Simulation summary

O6 Sc2 Sr3 (I4/mmm, #139), conduction-band electrons by HSE06+SOC → maximum S²σ/τ at 300 K 6.0 ×10¹⁰ W/(m K² s), maximum S²σ/τ at 600 K 12 ×10¹⁰ W/(m K² s), maximum S²σ/τ at 900 K 18 ×10¹⁰ W/(m K² s)
calcium carbonate-IIIb (P-1, #2), p-type carriers by HSE06+SOC → maximum S²σ/τ at 300 K 12 ×10¹⁰ W/(m K² s), maximum S²σ/τ at 600 K 16 ×10¹⁰ W/(m K² s), maximum S²σ/τ at 900 K 16 ×10¹⁰ W/(m K² s)
Al1 Cu1 Se4 Sn1 (I-4, #82), conduction-band electrons by HSE06+SOC → maximum S²σ/τ at 300 K for abs(S) ≥ 100 μV/K 1.9 ×10¹⁰ W/(m K² s)
Ga2Al2As2O9 (Pbam), electrons by r2SCAN+SOC → maximum S²σ/τ at 300 K 4.1 ×10¹⁰ W/(m K² s), maximum S²σ/τ at 600 K 11 ×10¹⁰ W/(m K² s), maximum S²σ/τ at 900 K 19 ×10¹⁰ W/(m K² s)
C14H10CdN6S2 (P-1, #2), p-type carriers by r2SCAN+SOC → maximum S²σ/τ at 300 K 7.6 ×10¹⁰ W/(m K² s), maximum S²σ/τ at 600 K 11 ×10¹⁰ W/(m K² s), maximum S²σ/τ at 900 K 13 ×10¹⁰ W/(m K² s)
Al2 S4 Sn1 (Cccm, #66), conduction-band electrons by HSE06+SOC → maximum S²σ/τ at 300 K for abs(S) ≥ 100 μV/K 5.0 ×10¹⁰ W/(m K² s)
Se3 Sn1 Sr2 (Immm, #71), conduction-band electrons by r2SCAN+SOC → maximum S²σ/τ at 300 K 23 ×10¹⁰ W/(m K² s), maximum S²σ/τ at 600 K 62 ×10¹⁰ W/(m K² s), maximum S²σ/τ at 900 K 97 ×10¹⁰ W/(m K² s)
ordered AgIn0.5Ga0.5TeSe (C2, #5), conduction-band electrons by r2SCAN+SOC (remark: The undoped crystal's own electrons and holes change the coefficient by 10 μV/K or more up to 10¹⁸ per cm³ at 900 K, and the second set's often at heavier doping and lower temperature too. Those values hang on the gap, and on giving electrons and holes the same relaxation time. r2SCAN usually makes a gap too narrow. HSE06 gives these bands a gap of 0.99 eV) → maximum S²σ/τ at 900 K for abs(S) ≥ 100 μV/K 5.4 ×10¹⁰ W/(m K² s)
Ga1 La1 Mg1 (P-62m, #189), conduction-band electrons by HSE06+SOC → maximum S²σ/τ at 300 K 6.7 ×10¹⁰ W/(m K² s), maximum S²σ/τ at 600 K 17 ×10¹⁰ W/(m K² s), maximum S²σ/τ at 900 K 21 ×10¹⁰ W/(m K² s)
ordered Cd0.5Zn0.5Te (P-4m2, #115), conduction-band electrons by r2SCAN+SOC → maximum S²σ/τ at 300 K 1.2 ×10¹⁰ W/(m K² s), maximum S²σ/τ at 600 K 3.5 ×10¹⁰ W/(m K² s), maximum S²σ/τ at 900 K 11 ×10¹⁰ W/(m K² s)
Au1 In1 Te2 (I-42m, #121), conduction-band electrons by HSE06+SOC → maximum S²σ/τ at 300 K for abs(S) ≥ 100 μV/K 2.5 ×10¹⁰ W/(m K² s), maximum S²σ/τ at 600 K for abs(S) ≥ 100 μV/K 18 ×10¹⁰ W/(m K² s)
Y3ScS6 (P21/m), electrons by HSE06+SOC → maximum S²σ/τ at 300 K 4.6 ×10¹⁰ W/(m K² s), maximum S²σ/τ at 600 K 10 ×10¹⁰ W/(m K² s), maximum S²σ/τ at 900 K 15 ×10¹⁰ W/(m K² s)
Bi3 Nb1 O7 (C2221, #20), conduction-band electrons by r2SCAN+SOC → maximum S²σ/τ at 300 K for abs(S) ≥ 100 μV/K 7.9 ×10¹⁰ W/(m K² s)
thulium pentaphosphide (TmP5) (P21/m, #11), p-type carriers by r2SCAN+SOC (remark: The undoped crystal's own electrons and holes change the coefficient by 10 μV/K or more up to 10¹⁹ per cm³ at 600 K and up to 10²⁰ at 900 K, and the second set's often at heavier doping and lower temperature too. Those values, of which some even have their sign reversed, hang on the gap, and on giving electrons and holes the same relaxation time. r2SCAN usually makes a gap too narrow. In the DFT code and without spin-orbit coupling, HSE06 gives these bands a gap of 0.69 eV) → maximum S²σ/τ at 300 K for abs(S) ≥ 100 μV/K 3.4 ×10¹⁰ W/(m K² s), maximum S²σ/τ at 600 K for abs(S) ≥ 100 μV/K 15 ×10¹⁰ W/(m K² s)
As4 Pd4 Zr3 (Pm, #6), p-type carriers by r2SCAN+SOC (remark: The undoped crystal's own electrons and holes change the coefficient by 10 μV/K or more up to 10²⁰ per cm³ at 300 K, up to 10²¹ at 600 K and up to 10²¹ at 900 K, and the second set's often at heavier doping and lower temperature too. Those values, of which some even have their sign reversed, hang on the overlap, and on giving electrons and holes the same relaxation time. r2SCAN can close a real gap. HSE06 gives these bands no gap) → maximum S²σ/τ at 300 K 2.2 ×10¹⁰ W/(m K² s), maximum S²σ/τ at 600 K 3.7 ×10¹⁰ W/(m K² s), maximum S²σ/τ at 900 K 4.2 ×10¹⁰ W/(m K² s)